Within derived from perturbation theory for the dielectric response (r2SCAN), LiBiTe2 (space group Fdd2) is found to have a largest principal refractive index of 5.13 and a ⟨Z*⟩(Bi) of 6.46 e.